Calculated properties

According to DFT (r2SCAN), LaYSc2Au4Si4 [C2/m, no. 12] has an average distance from the Si site to its 3 nearest neighbors of 2.465 angstrom.